{"compound": "HfPd2Pt", "space_group": "Cmcm", "method": "r²SCAN", "real part ε1 of the complex permittivity for 633 nm light": 16, "Im(ε) at 633 nm": 24}